First-principles data

compound & symmetry & functional & remark & result \\
\hline
Ca$_3$Ag$_2$Ge$_4$ & C2/m, #12 & MACE-MPA-0 (machine-learned potential) & - & volume of the conventional unit cell (Z = 2) 411.1 Å³ \\
Ba5BiSbO2 & Cm & SevenNet-0+D3(BJ) (machine-learned potential) & - & unit cell volume 608.5 Å³; number of formula units Z 2 \\
BeMg$_4$S$_4$Te & R3m, #160 & HSEsol & - & cell volume V (hexagonal axes, Z = 3) 674.3 Å³ \\
Cs$_2$Ag$_2$TiS$_4$ & C222, #21 & PBEsol & - & volume of the conventional unit cell 481.2 Å³; number of formula units Z 2 \\
SrPb$_2$Br$_5$Cl & Cm, #8 & PET-OMAD-S (machine-learned potential) & - & unit cell volume 604.3 Å³; number of formula units Z 2; volume per atom 33.57 Å³ \\
TiNiCu$_4$Al$_2$ & Pmmm, #47 & EAM (force field) & - & unit cell volume 111.5 Å³; number of formula units Z 1 \\
InGaAs$_2$ & P3m1, #156 & PET-OMat-S+D3(BJ) (machine-learned potential) & - & unit cell volume (4 atoms) 103.1 Å³; volume per atom 25.77 Å³ \\
WRe$_2$S$_2$Se$_4$ & Cm, #8 & r2SCAN+D3(BJ) & - & volume of the conventional unit cell (18 atoms) 354.8 Å³; volume per atom 19.71 Å³ \\
dilithium tetrafluoroberyllate (Li$_2$BeF$_4$) & I$\bar{4}$2m, #121 & r2SCANh & - & conventional cell volume (14 atoms) 139.7 Å³; volume per atom 9.980 Å³ \\
YTaN2O & Pmc21 & SOGGA & - & unit cell volume (Z = 2) 127.5 Å³ \\
LuCuO3 & Pm-3m & PBEsol & - & cell volume V 51.38 Å³; number of atoms in the cell 5 \\
fluorite-type titanium(II) hydride & - & HSE06+D3 & - & cell volume V 79.92 Å³; number of atoms in the cell 12; volume per atom 6.660 Å³ \\
In$_4$AlP$_4$As & I$\bar{4}$m2, #119 & SCAN+rVV10 & - & unit-cell volume 494.7 Å³; number of formula units Z 2 \\
Cr2AlC & C2/m & r2SCAN & doubtful & cell volume V (8 atoms) 89.29 Å³ \\
MgGeO3 & C2/m & rigid-ion Morse (force field) & - & cell volume V (20 atoms) 214.1 Å³ \\
ThOS & P4/nmm & r2SCAN+rVV10 & - & unit-cell volume (Z = 2) 106.1 Å³ \\